Simulation summary

FeMoGe in F-43m, #216, at 600 kelvin by r2SCAN => lattice component of thermal conductivity (κ_l) 17 W m-1 K-1, isotopically pure lattice thermal conductivity 18 W m-1 K-1, lattice thermal conductivity at a grain size of 100 nm 12 W m-1 K-1, thermal diffusivity due to phonons 6.1 mm²/s, isochoric heat capacity per unit volume 2.78 MJ/(m³ K), anharmonic phonon linewidth as a percentage of phonon frequency (weighted by heat capacity) 0.98
Ca2TeSe in R-3m, #166, at 600 kelvin by r²SCAN+rVV10 => lattice component of thermal conductivity (κ_l) 3.2 W m-1 K-1, isotopically pure lattice thermal conductivity 3.3 W m-1 K-1, lattice thermal conductivity at a grain size of 100 nm 2.4 W m-1 K-1, thermal diffusivity due to phonons 2.3 mm²/s, isochoric heat capacity per unit volume 1.42 MJ/(m³ K), anharmonic phonon linewidth as a percentage of phonon frequency (weighted by heat capacity) 3.0
CaAlSiH in P3m1, at 300 K by r2SCAN => lattice component of thermal conductivity (κ_l) 8.4 W m-1 K-1, isotopically pure lattice thermal conductivity 8.7 W m-1 K-1, lattice thermal conductivity at a grain size of 100 nm 6.5 W m-1 K-1, thermal diffusivity due to phonons 4.9 mm²/s, isochoric heat capacity per unit volume 1.73 MJ/(m³ K), anharmonic phonon linewidth as a percentage of phonon frequency (weighted by heat capacity) 1.1
Ca2P2S6 in P21/c, #14, at 600 kelvin by r2SCAN => a-axis lattice thermal conductivity 0.80 W m-1 K-1, lattice thermal conductivity along [010] 0.82 W m-1 K-1, LTC along the c-axis 0.75 W m-1 K-1
Ga2Gd4O9 in P21/c, #14, at 300 kelvin by r2SCAN => a-axis lattice thermal conductivity 2.8 W m-1 K-1, lattice thermal conductivity along [010] 2.6 W m-1 K-1, LTC along the c-axis 2.3 W m-1 K-1
La3O4Br in Cmcm, #63, at 600 kelvin by r2SCAN => lattice component of thermal conductivity (κ_l) 1.7 W m-1 K-1, isotopically pure lattice thermal conductivity 1.7 W m-1 K-1, lattice thermal conductivity at a grain size of 100 nm 1.5 W m-1 K-1, thermal diffusivity due to phonons 0.90 mm²/s, isochoric heat capacity per unit volume 1.92 MJ/(m³ K), anharmonic phonon linewidth as a percentage of phonon frequency (weighted by heat capacity) 5.1
Aurivillius-phase Ta2Bi2SrO9 in Cmc21, #36, at 300 kelvin by r2SCAN => a-axis lattice thermal conductivity 0.88 W m-1 K-1, lattice thermal conductivity along [010] 2.1 W m-1 K-1, LTC along the c-axis 2.1 W m-1 K-1
ZnRaAsF in P4/nmm, #129, at 300 kelvin by r2SCAN => lattice component of thermal conductivity (κ_l) 3.4 W m-1 K-1, isotopically pure lattice thermal conductivity 3.4 W m-1 K-1, lattice thermal conductivity at a grain size of 100 nm 2.4 W m-1 K-1, thermal diffusivity due to phonons 1.9 mm²/s, isochoric heat capacity per unit volume 1.74 MJ/(m³ K), anharmonic phonon linewidth as a percentage of phonon frequency (weighted by heat capacity) 2.3
V2TaTiO6 in P1, #1, at 600 kelvin by r²SCAN+U => a-axis lattice thermal conductivity 5.1 W m-1 K-1, lattice thermal conductivity along [010] 5.3 W m-1 K-1, LTC along the c-axis 6.0 W m-1 K-1
Ba2CrN3 in P-1, at 600 K by r2SCAN => lattice component of thermal conductivity (κ_l) 1.6 W m-1 K-1, isotopically pure lattice thermal conductivity 1.6 W m-1 K-1, lattice thermal conductivity at a grain size of 100 nm 1.3 W m-1 K-1, thermal diffusivity due to phonons 0.76 mm²/s, isochoric heat capacity per unit volume 2.15 MJ/(m³ K), anharmonic phonon linewidth as a percentage of phonon frequency (weighted by heat capacity) 4.4
SnMn2O4 in Imma, #74, at 600 kelvin by r²SCAN+U => a-axis lattice thermal conductivity 5.8 W m-1 K-1, lattice thermal conductivity along [010] 7.5 W m-1 K-1, LTC along the c-axis 5.6 W m-1 K-1
Mn2SrF6 in P-31m, #162, at 300 kelvin by r²SCAN+U => a-axis lattice thermal conductivity 3.3 W m-1 K-1, lattice thermal conductivity along [010] 3.3 W m-1 K-1, LTC along the c-axis 2.6 W m-1 K-1
Hf3Lu4O12 in P-1, #2, at 300 kelvin by r2SCAN => a-axis lattice thermal conductivity 5.7 W m-1 K-1, lattice thermal conductivity along [010] 6.4 W m-1 K-1, LTC along the c-axis 4.9 W m-1 K-1
LiNdTiO4 in P4/nmm, at 300 K by r2SCAN => lattice component of thermal conductivity (κ_l) 5.9 W m-1 K-1, isotopically pure lattice thermal conductivity 5.9 W m-1 K-1, lattice thermal conductivity at a grain size of 100 nm 4.3 W m-1 K-1, thermal diffusivity due to phonons 2.2 mm²/s, isochoric heat capacity per unit volume 2.65 MJ/(m³ K), anharmonic phonon linewidth as a percentage of phonon frequency (weighted by heat capacity) 3.3
hexagonal perovskite Ta4Ba5O15, at 600 kelvin by r2SCAN => lattice component of thermal conductivity (κ_l) 2.0 W m-1 K-1, isotopically pure lattice thermal conductivity 2.0 W m-1 K-1, lattice thermal conductivity at a grain size of 100 nm 1.8 W m-1 K-1, thermal diffusivity due to phonons 0.75 mm²/s, isochoric heat capacity per unit volume 2.70 MJ/(m³ K), anharmonic phonon linewidth as a percentage of phonon frequency (weighted by heat capacity) 4.4
InCuF6 in R-3, #148, at 300 kelvin by r2SCAN => lattice component of thermal conductivity (κ_l) 7.2 W m-1 K-1, isotopically pure lattice thermal conductivity 7.2 W m-1 K-1, lattice thermal conductivity at a grain size of 100 nm 4.9 W m-1 K-1, thermal diffusivity due to phonons 2.6 mm²/s, isochoric heat capacity per unit volume 2.76 MJ/(m³ K), anharmonic phonon linewidth as a percentage of phonon frequency (weighted by heat capacity) 2.5